Simulation summary

Task: estimate the r2SCAN result for LuGa32Al15O72 in P3.
Answer: total spin moment per formula unit 0.00 μB

Q: What does r2SCAN give for Co2PtSc4Zn in No. 166?
A: The total magnetic moment per formula unit is 0.00 μB.

Q: What does WC give for Ce2O2Te (cerium oxytelluride) in No. 139?
A: The total magnetic moment is 2.00 μB/formula unit.

Task: estimate the r2SCAN result for W3Ni2N in P4132.
Answer: total spin moment 0.00 μB per formula unit

Q: What does PBE give for Cs2LiAl3F12 in R-3m?
A: The total spin moment per formula unit is 0.00 μB.

Task: estimate the r²SCAN+U result for O8Rb2V3 in No. 100 (remark: the magnetic order is undecided).
Answer: total spin moment 1.00 μB/formula unit

Q: What does r2SCAN give for InGaN2 in Pmc21?
A: The net magnetic moment is 0.00 μB/formula unit.

Q: What does r2SCAN give for FeP4Ru in No. 14?
A: The total spin moment is 0.00 μB/formula unit.